Calculated properties

We ran MACE-MPA-0 (machine-learned potential) on SrInClBr2 (space group P2_1/m) and found that its cell volume is 370.1 Å³ and its number of atoms in the cell is 10.